Simulation summary

| Crystal | Symmetry | Method | Remark | Result |
|---|---|---|---|---|
| PtSnSe4 | P2/m | HSE06 + spin-orbit coupling | - | Seebeck coefficient S of the undoped material at 600 K 93 μV/K; Seebeck coefficient S of the undoped material at 900 K 37 μV/K |
| AuGaO2 | R-3m | HSE06 + spin-orbit coupling | - | undoped thermopower at 600 K with ∇T along a 331 μV/K; undoped thermopower at 900 K with ∇T along a 226 μV/K; Sc (undoped, 600 K) -580 μV/K; Sc (undoped, 900 K) -444 μV/K |
| GaS2 | P-1 | r2SCAN + spin-orbit coupling | The undoped crystal's own electrons and holes change the coefficient by 10 μV/K or more up to 10¹⁸ per cm³ at 900 K, and the second set's often at heavier doping and lower temperature too. Those values hang on the gap, and on giving electrons and holes the same relaxation time. r2SCAN usually makes a gap too narrow. HSE06 gives these bands a gap of 2.16 eV | Seebeck coefficient S of the undoped material in its most conductive direction at 900 K -726 μV/K; intrinsic Seebeck coefficient along the second most conductive axis at 900 K -605 μV/K; S (undoped, third-best conducting axis, 900 K) -319 μV/K |
| 2H-PbI2 | - | r2SCAN + spin-orbit coupling | - | Seebeck coefficient S of the undoped material at 900 K -388 μV/K |
| CaSnS2 | P21/m | r2SCAN + spin-orbit coupling | The undoped crystal's own electrons and holes change the coefficient by 10 μV/K or more up to 10¹⁸ per cm³ at 900 K, and the second set's often at heavier doping and lower temperature too. Those values hang on the gap, and on giving electrons and holes the same relaxation time. r2SCAN usually makes a gap too narrow. HSE06 gives these bands a gap of 0.81 eV | S (undoped, third-best conducting axis, 300 K) -1019 μV/K; S (undoped, third-best conducting axis, 600 K) -607 μV/K; S (undoped, third-best conducting axis, 900 K) -468 μV/K |
| HfTiS4 | P2/m | r2SCAN + spin-orbit coupling | The undoped crystal's own electrons and holes change the coefficient by 10 μV/K or more up to 10¹⁹ per cm³ at 600 K and up to 10¹⁹ at 900 K, and the second set's often at heavier doping and lower temperature too. Those values hang on the gap, and on giving electrons and holes the same relaxation time. r2SCAN usually makes a gap too narrow. HSE06 gives these bands a gap of 1.08 eV | Seebeck coefficient S of the undoped material at room temperature 92 μV/K; Seebeck coefficient S of the undoped material at 600 K 83 μV/K; Seebeck coefficient S of the undoped material at 900 K 81 μV/K |
| Ba3Al2P4 | C2/c | r2SCAN + spin-orbit coupling | - | Seebeck coefficient S of the undoped material at 900 K -66 μV/K |
| AgGa3As2Se2 | P-4m2 | r2SCAN + spin-orbit coupling | The undoped crystal's own electrons and holes change the coefficient by 10 μV/K or more up to 10¹⁸ per cm³ at 600 K and up to 10¹⁹ at 900 K, and the second set's often at heavier doping and lower temperature too. Those values, of which some even have their sign reversed, hang on the gap, and on giving electrons and holes the same relaxation time. r2SCAN usually makes a gap too narrow. HSE06 gives these bands a gap of 0.87 eV | undoped thermopower at room temperature with ∇T along a -534 μV/K; undoped thermopower at 600 K with ∇T along a -265 μV/K; undoped thermopower at 900 K with ∇T along a -173 μV/K; Sc (undoped, 300 K) -535 μV/K; Sc (undoped, 600 K) -295 μV/K; Sc (undoped, 900 K) -224 μV/K |
| NaBa4CuO4(CO3)2 | I-42m | r2SCAN + spin-orbit coupling | - | Seebeck coefficient S of the undoped material at 900 K -276 μV/K |
| Zn2TeSe | I-42d | r2SCAN + spin-orbit coupling | - | undoped thermopower at 900 K with ∇T along a -616 μV/K; Sc (undoped, 900 K) -603 μV/K |
| Li8Pb3 | R-3m | r2SCAN + spin-orbit coupling | The undoped crystal's own electrons and holes change the coefficient by 10 μV/K or more up to 10²⁰ per cm³ at 300 K, up to 10²¹ at 600 K and up to 10²¹ at 900 K, and the second set's often at heavier doping and lower temperature too. Those values hang on the overlap, and on giving electrons and holes the same relaxation time. r2SCAN can close a real gap. HSE06 gives these bands no gap | undoped thermopower at room temperature with ∇T along a 3 μV/K; undoped thermopower at 600 K with ∇T along a 6 μV/K; undoped thermopower at 900 K with ∇T along a 9 μV/K; Sc (undoped, 300 K) -6 μV/K; Sc (undoped, 600 K) -9 μV/K; Sc (undoped, 900 K) -9 μV/K |
| Ag2Cr2O7 | P-1 | r2SCAN + spin-orbit coupling | The undoped crystal's own electrons and holes change the coefficient by 10 μV/K or more up to 10¹⁸ per cm³ at 900 K, and the second set's often at heavier doping and lower temperature too. Those values hang on the gap, and on giving electrons and holes the same relaxation time. r2SCAN usually makes a gap too narrow. HSE06 gives these bands a gap of 2.42 eV | Seebeck coefficient S of the undoped material at 900 K 83 μV/K |